DFT results

Task: estimate the PBE+D3(BJ) result for substitutional Ga on the Zn site (site 1 of 2) in rhombohedral CdZn₂In₂O₆ (R3m, rhombohedral) (dopant: Ga, 25%).
Answer: computed highest occupied to lowest unoccupied eigenvalue gap 0.000 eV

Task: estimate the r2SCAN+rVV10 result for monoclinic USb₂O₆ (C2/m, monoclinic).
Answer: exfoliation energy 35.7 meV/Å^2

Task: estimate the r²SCAN result for Lu (P63/mmc).
Answer: elastic Debye temperature θ_D 185.9 K
Measurements on Lu (P63/mmc) find a Debye temperature of 166 K (approximate value).

Q: What does r²SCAN give for cubic LiFeNi₂ (Fm-3m, cubic)?
A: The largest local moment is 3.18 μB, the magnetic polarization J is 1.23 T, the abs(P(E_F)) is 50 % and the energy gain of the FM state over the most stable alternative spin configuration is 121 meV per magnetic atom.

Q: What does GGA-PBE give for the (010) facet of monoclinic Ga₂AsN (Cm, monoclinic) (film thickness 5.3 Å)?
A: The surface electron affinity (EA) is 4.11 eV.

Task: estimate the r2SCAN+rVV10 result for cubic Rb₂TlAgCl₆ (Fm-3m, cubic).
Answer: enthalpy of formation -1.49 eV atom⁻¹

Task: estimate the HSE result for trigonal WAs₂Te₂ (P3m1, trigonal).
Answer: computed smallest valence-to-conduction band separation at the same k-point 1.37 eV

Task: estimate the r²SCAN result for tetragonal TiNb₂Ga (P4₂/mmc, tetragonal).
Answer: D_calc 7.46 g/cm³, crystal binding energy relative to isolated atoms 5.36 eV atom⁻¹ and DOS(E_F) 1.14 per eV per atom

Task: estimate the r2SCAN's bands fitted to HSE06's (with spin-orbit coupling) result for γ-palladous chloride (P2₁/c, monoclinic) (temperature: 300, bands: hse06, carriers: holes, doping: 19).
Answer: input bandgap (HSE06+SOC) 2.08 eV

Q: What does r2SCAN, of the electrons alone, at long wavelengths give for cubic ZnIr₂Te₄ (Fd-3m, cubic)?
A: The birefringence is 0.000 and the refractive index (RI) is 3.853.

Q: What does r²SCAN give for ScZr2Ge2 (P4/mbm)?
A: The D_calc is 6.32 g/cm³, the decomposition energy (negative if stable) is 40 meV atom⁻¹, the crystal binding energy relative to isolated atoms is 5.50 eV atom⁻¹ and the DOS(E_F) is 0.54 per eV per atom.

Q: What does r2SCAN+U give for trigonal nickelous oxide (P-3m1, trigonal)?
A: The magnetic polarization J is 0.00 T and the energy gain of the FM state over the most stable alternative spin configuration is -105 meV per magnetic atom.